Calculated properties

r2SCAN predicts that CaRhSi [P4/nmm] (remark: without LO-TO splitting) has a highest zone-center phonon of 354 cm-1. r2SCAN+D4 gives HgZn4S5 [I-4m2] (remark: without LO-TO splitting) a highest zone-center phonon of 333 cm-1. PBEsol gives Al3PAsSb [Cm] (remark: without LO-TO splitting) a highest zone-center phonon of 415 cm-1. r2SCAN predicts that KBrCl2 [R-3m] (+3% [1-100]/[0001] shear strain) (remark: without LO-TO splitting) has a highest zone-center phonon of 272 cm-1. PET-OMat-S (machine-learned potential) gives Ce3Pt4Ge2Si2 [Immm] (remark: without LO-TO splitting) a highest zone-center phonon of 377 cm-1. r2SCAN+rVV10 gives Rb2ZnCl4 [Pnma] (remark: without LO-TO splitting) a highest zone-center phonon of 320 cm-1. HSE06 predicts that InGa3AlAs2Sb3 [Cm] (remark: without LO-TO splitting) has a highest zone-center phonon of 331 cm-1. EAM (force field) predicts that TaPt7 [C2/m] (remark: without LO-TO splitting) has a highest zone-center phonon of 160 cm-1.